Calculated properties

| Compound | Symmetry | System | Functional | Result | experiment |
|---|---|---|---|---|---|
| Rb2Zn3O4 | Iba2, #45 | (110) facet | r2SCAN+rVV10 | surface energy 0.5 J/m2 | - |
| CuBr (copper(I) bromide) | P63/mmc, #194 | - | DFT-r2SCAN | calculated band-gap energy 0.8 eV | CuBr (F-43m): band gap 3.08 eV |
| InBN2 | P-4m2 | - | DFT-PBEsol | electron effective mass 0.16 m0 | - |
| Y2Co15Cu2 | R-3m | transition: Curie | PBE force theorem | Curie-Weiss temperature Θ_CW from force-theorem exchange parameters 1377 K; energy width of the spin-wave dispersion within the force-theorem approach 654 meV; magnon stiffness calculated with the force theorem 648 meV Å² | - |
| AgYS2 | I41md | - | DFT-PBE | total magnetic moment per atom 0.0 μB/atom | - |
| γ-titanium aluminide | P4/mmm, #123 | at 8 GPa | DFT (LDA) | average volume per atom 14 Å3/atom | - |
| AlN (aluminum nitride) | - | (0001) biaxial strain, ε = -1.5% | DFT-PBEsol | frequency of the lowest Γ-point optical mode (negative values denote imaginary frequencies) 228.9 1/cm; isotropic average of the lattice thermal conductivity tensor at room temperature 342.5 W/m·K; κ_L (⊥ c, 300 K) 355.6 W/m·K; c-axis component of the lattice thermal conductivity tensor at room temperature 316.4 W/m·K; average κ_L at room temperature (isotopically pure) 343.0 W/m·K | unstrained AlN (P63mc): thermal conductivity 170 W/(m K) (packaging material), thermal conductivity 170 W/(m K) (packaging ceramic); unstrained AlN (hexagonal, P63mc): thermal conductivity 285 W/(m K) |
| barite-type barium chromate | - | - | r2SCAN+U | total magnetic moment per atom 0.0 μB/atom | - |